[HSE06] Li3Er2BiS6 [C2/m] (remark: 4f levels left out): calculated least direct gap = 3.71 eV